Calculated properties

compound  symmetry  theory  result
NiSbF5  P-1  r2SCAN+U  DOS effective mass m_d* of the conduction band 5.3 m0; effective density of states in the conduction band at room temperature 3.1e+20 per cm³; E(next same-spin CB) − E(lowest CB) 0.25 eV; m_h* 4.3 m0; valence-band density-of-states effective mass 7.9 m0; N_v at room temperature 5.6e+20 per cm³
Fe₂MnCa₃O₈  P2₁, No. 4  r2SCAN+U  DOS effective mass m_d* of the conduction band 7.0 m0; effective density of states in the conduction band at room temperature 4.6e+20 per cm³; E(next same-spin CB) − E(lowest CB) 0.13 eV; m_h* 1.5 m0; valence-band density-of-states effective mass 2.0 m0; N_v at room temperature 7.2e+19 per cm³
C₅H₉N₃S  P1̄, No. 2  r2SCAN+rVV10  DOS effective mass m_d* of the conduction band 5.5 m0; effective density of states in the conduction band at room temperature 3.2e+20 per cm³; splitting between the lowest and second-lowest conduction bands 0.26 eV; m_h* 6.7 m0; valence-band density-of-states effective mass 9.6 m0; N_v at room temperature 7.5e+20 per cm³
VCuBi₂O₇  P1̄, No. 2  r2SCAN  DOS effective mass m_d* of the conduction band 4.5 m0; effective density of states in the conduction band at room temperature 2.4e+20 per cm³; splitting between the lowest and second-lowest conduction bands 1.29 eV; m_h* 2.4 m0; valence-band density-of-states effective mass 3.9 m0; N_v at room temperature 1.9e+20 per cm³
BaRhTeO6  P312  r2SCAN  DOS effective mass m_d* of the conduction band 27 m0; effective density of states in the conduction band at room temperature 3.5e+21 per cm³; E(next same-spin CB) − E(lowest CB) 0.00 eV; m_h* 27 m0; valence-band density-of-states effective mass 14 m0; N_v at room temperature 1.3e+21 per cm³
NaSb₃F₁₀  P6₃, No. 173  r2SCAN  DOS effective mass m_d* of the conduction band 3.4 m0; effective density of states in the conduction band at room temperature 1.6e+20 per cm³; splitting between the lowest and second-lowest conduction bands 0.00 eV; m_h* 6.8 m0; valence-band density-of-states effective mass 9.8 m0; N_v at room temperature 7.7e+20 per cm³
CaSrSi₂P₄  I4̄, No. 82  r2SCAN  DOS effective mass m_d* of the conduction band 2.4 m0; effective density of states in the conduction band at room temperature 9.2e+19 per cm³; splitting between the lowest and second-lowest conduction bands 0.27 eV; m_h* 0.48 m0; valence-band density-of-states effective mass 0.50 m0; N_v at room temperature 8.8e+18 per cm³
SnPdF₆  R3̄, No. 148  r2SCAN  DOS effective mass m_d* of the conduction band 13 m0; effective density of states in the conduction band at room temperature 1.2e+21 per cm³; E(next same-spin CB) − E(lowest CB) 0.08 eV; m_h* 22 m0; valence-band density-of-states effective mass 21 m0; N_v at room temperature 2.5e+21 per cm³
In₃BiNa₄S₈  R3̄m, No. 166  r2SCAN  DOS effective mass m_d* of the conduction band 0.75 m0; effective density of states in the conduction band at room temperature 1.6e+19 per cm³; splitting between the lowest and second-lowest conduction bands 0.00 eV; m_h* 1.2 m0; valence-band density-of-states effective mass 4.7 m0; N_v at room temperature 2.5e+20 per cm³
AgP₃S₆  P2/c, No. 13  r2SCAN+rVV10  DOS effective mass m_d* of the conduction band 2.6 m0; effective density of states in the conduction band at room temperature 1.1e+20 per cm³; splitting between the lowest and second-lowest conduction bands 0.01 eV; m_h* 1.3 m0; valence-band density-of-states effective mass 2.3 m0; N_v at room temperature 8.5e+19 per cm³
Hg3HfSe2F6  P-3m1  r2SCAN  DOS effective mass m_d* of the conduction band 0.67 m0; effective density of states in the conduction band at room temperature 1.4e+19 per cm³; splitting between the lowest and second-lowest conduction bands 1.27 eV; m_h* 3.2 m0; valence-band density-of-states effective mass 5.8 m0; N_v at room temperature 3.5e+20 per cm³
Sn₂RbCs₂F₇  C2/m, No. 12  r2SCAN  DOS effective mass m_d* of the conduction band 0.93 m0; effective density of states in the conduction band at room temperature 2.3e+19 per cm³; splitting between the lowest and second-lowest conduction bands 0.26 eV; m_h* 2.1 m0; valence-band density-of-states effective mass 1.9 m0; N_v at room temperature 6.6e+19 per cm³
CrLi₄GeO₆  C2, No. 5  r2SCAN+U  DOS effective mass m_d* of the conduction band 4.2 m0; effective density of states in the conduction band at room temperature 2.2e+20 per cm³; E(next same-spin CB) − E(lowest CB) 2.51 eV; separation between the spin-up and spin-down conduction band minima 1.55 eV; m_h* 3.4 m0; valence-band density-of-states effective mass 2.3 m0
CsY2Ag3S5  Cmcm  r2SCAN  DOS effective mass m_d* of the conduction band 0.31 m0; effective density of states in the conduction band at room temperature 4.3e+18 per cm³; splitting between the lowest and second-lowest conduction bands 0.38 eV; m_h* 0.80 m0; valence-band density-of-states effective mass 0.95 m0; N_v at room temperature 2.3e+19 per cm³
CeLi₂SbS₄  Imma, No. 74  r2SCAN  DOS effective mass m_d* of the conduction band 1.5 m0; effective density of states in the conduction band at room temperature 4.8e+19 per cm³; E(next same-spin CB) − E(lowest CB) 0.00 eV; separation between the spin-up and spin-down conduction band minima 0.06 eV; m_h* 39 m0; valence-band density-of-states effective mass 14 m0
Ca3AlN3  Cmcm  r2SCAN  DOS effective mass m_d* of the conduction band 0.26 m0; effective density of states in the conduction band at room temperature 3.3e+18 per cm³; splitting between the lowest and second-lowest conduction bands 1.28 eV; m_h* 1.1 m0; valence-band density-of-states effective mass 1.4 m0; N_v at room temperature 4e+19 per cm³
RbTl(BH4)2  R-3m  r2SCAN  DOS effective mass m_d* of the conduction band 3.3 m0; effective density of states in the conduction band at room temperature 1.5e+20 per cm³; splitting between the lowest and second-lowest conduction bands 0.69 eV; m_h* 1.3 m0; valence-band density-of-states effective mass 1.2 m0; N_v at room temperature 3.4e+19 per cm³
K2MgCdSb2  P-4m2  r2SCAN+rVV10  DOS effective mass m_d* of the conduction band 0.20 m0; effective density of states in the conduction band at room temperature 2.3e+18 per cm³; splitting between the lowest and second-lowest conduction bands 0.76 eV; m_h* 0.47 m0; valence-band density-of-states effective mass 3.4 m0; N_v at room temperature 1.6e+20 per cm³
ScAgCaCl₆  P3̄1c, No. 163  r2SCAN+rVV10  DOS effective mass m_d* of the conduction band 3.3 m0; effective density of states in the conduction band at room temperature 1.5e+20 per cm³; splitting between the lowest and second-lowest conduction bands 0.02 eV; m_h* 1.8 m0; valence-band density-of-states effective mass 4.9 m0; N_v at room temperature 2.7e+20 per cm³
C8H22CeCl3O3  P-1  r2SCAN+rVV10  DOS effective mass m_d* of the conduction band 17 m0; effective density of states in the conduction band at room temperature 1.8e+21 per cm³; E(next same-spin CB) − E(lowest CB) 0.00 eV; separation between the spin-up and spin-down conduction band minima 0.82 eV; valence-band density-of-states effective mass 13 m0; N_v at room temperature 1.1e+21 per cm³
Na2CaZn2S4  C2/m  r2SCAN  DOS effective mass m_d* of the conduction band 0.29 m0; effective density of states in the conduction band at room temperature 4e+18 per cm³; splitting between the lowest and second-lowest conduction bands 0.51 eV; m_h* 0.96 m0; valence-band density-of-states effective mass 3.2 m0; N_v at room temperature 1.4e+20 per cm³
CrNaP₂S₇  C2, No. 5  r2SCAN  DOS effective mass m_d* of the conduction band 9.7 m0; effective density of states in the conduction band at room temperature 7.5e+20 per cm³; E(next same-spin CB) − E(lowest CB) 0.10 eV; m_h* 4.7 m0; valence-band density-of-states effective mass 3.8 m0; N_v at room temperature 1.8e+20 per cm³
CsCu(SO4)2  C2/m  r2SCAN  DOS effective mass m_d* of the conduction band 7.4 m0; effective density of states in the conduction band at room temperature 5e+20 per cm³; E(next same-spin CB) − E(lowest CB) 0.10 eV; m_h* 4.1 m0; valence-band density-of-states effective mass 5.1 m0; N_v at room temperature 2.9e+20 per cm³
TaGa₁₁La₆O₂₈  C2, No. 5  r2SCAN  DOS effective mass m_d* of the conduction band 0.52 m0; effective density of states in the conduction band at room temperature 9.4e+18 per cm³; splitting between the lowest and second-lowest conduction bands 0.51 eV; m_h* 11 m0; valence-band density-of-states effective mass 10 m0; N_v at room temperature 8.3e+20 per cm³